formula, space group, case, method, HSE06 hole DOS mass [mₑ]
TiHf3Ba4O12, P4/mmm, carriers: holes, "HSE06 with spin-orbit coupling where it matters, at 300 K", 6.76
AgMgBeAlTe4, I-4, -, "HSE06 with spin-orbit coupling where it matters, at 300 K", 0.66
AlMg2AgTe4, I-42m, -, "HSE06 with spin-orbit coupling where it matters, at 300 K", 0.74